When NiGeO2 (space group P1, triclinic) is calculated with HSE, the unit cell volume is 104.2 Å³, the number of formula units Z is 2 and the volume per atom is 13.03 Å³. We ran GFN1-xTB (tight binding) on Zr2Pt3Se10 (space group P-3m1) (remark: doubtful: it relaxed to a cell whose proportions differ from the given one's by over 8%) and found that its cell volume (15 atoms) is 310.5 Å³. We ran GGA-PBEsol on AgCd (space group Pm-3m) and found that its volume of the conventional unit cell (Z = 1) is 36.16 Å³. When InZnPt2 (space group P4/mmm, tetragonal) is calculated with r²SCAN, the cell volume V is 63.28 Å³ and the number of atoms in the cell is 4. We ran r2SCAN+rVV10 on NiRbO2 (space group Cmcm, orthorhombic) and found that its unit cell volume is 300.6 Å³ and its number of atoms in the cell is 16. We ran GGA-PBEsol on Sr2ZnO3 (space group Pnma) and found that its unit cell volume (24 atoms) is 343.5 Å³ and its volume per atom is 14.31 Å³. When Sn2Bi2Te5 (space group P-3m1, trigonal) is calculated with r2SCAN+rVV10, the unit-cell volume (9 atoms) is 301.9 Å³. We ran r2SCAN+D3(BJ) on ZnRh2Y3Mg3 (space group P-62m, hexagonal) and found that its unit cell volume (9 atoms) is 186.5 Å³.